Computed values

| crystal | space group | theory | result |
|---|---|---|---|
| triclinic TlW(PO4)2 | No. 2 | hybrid DFT (HSE06) | magnitude of the largest W magnetic moment within atomic spheres 0.44 μB |
| cubic Rb2MnSnBr6 | No. 225 | hybrid DFT (HSE06) | magnitude of the largest Mn magnetic moment within atomic spheres 4.51 μB |
| triclinic Na2FeSnF6 | No. 1 | hybrid DFT (HSE06) | magnitude of the largest Fe magnetic moment within atomic spheres 3.47 μB |
| MnVO4 | Cmcm | hybrid DFT (HSE06) | magnitude of the largest Mn magnetic moment within atomic spheres 3.28 μB |
| monoclinic K2TlMoF6 | No. 14 | hybrid DFT (HSE06) | magnitude of the largest Mo magnetic moment within atomic spheres 1.75 μB |
| double perovskite La2NiPtO6 | - | hybrid DFT (HSE06) | magnitude of the largest Ni magnetic moment within atomic spheres 1.69 μB |
| orthorhombic Gd3UO4Cl4 | No. 25 | hybrid DFT (HSE06) | magnitude of the largest Gd magnetic moment within atomic spheres 6.87 μB; magnitude of the largest U magnetic moment within atomic spheres 2.38 μB |
| RbSr2CoO4 | Cmcm | hybrid DFT (HSE06) | magnitude of the largest Co magnetic moment within atomic spheres 2.80 μB; magnitude of the largest O magnetic moment within atomic spheres 0.26 μB |
| thiospinel MgTi2S4 | - | hybrid DFT (HSE06) | magnitude of the largest Ti magnetic moment within atomic spheres 0.82 μB |
| Bi3(O2)(PO4)3 | C2 | hybrid DFT (HSE06) | magnitude of the largest O magnetic moment within atomic spheres 0.56 μB |
| orthorhombic LaZrS3 | No. 62 | hybrid DFT (HSE06) | magnitude of the largest Zr magnetic moment within atomic spheres 0.24 μB |
| monoclinic MnVO4·H2O | No. 15 | hybrid DFT (HSE06) | magnitude of the largest Mn magnetic moment within atomic spheres 3.28 μB |
| orthorhombic C5H3ClCuN2O2 | No. 57 | hybrid DFT (HSE06) | magnitude of the largest Cu magnetic moment within atomic spheres 0.75 μB |
| trigonal PdAlIrO6 | No. 163 | hybrid DFT (HSE06) | magnitude of the largest Ir magnetic moment within atomic spheres 0.86 μB; magnitude of the largest Pd magnetic moment within atomic spheres 0.16 μB; magnitude of the largest O magnetic moment within atomic spheres 0.15 μB |
| tetragonal Tl2Ra2Cu2HgO8 | No. 107 | hybrid DFT (HSE06) | magnitude of the largest Cu magnetic moment within atomic spheres 0.68 μB |
| monoclinic TlCoInCl6 | No. 5 | hybrid DFT (HSE06) | magnitude of the largest Co magnetic moment within atomic spheres 2.69 μB |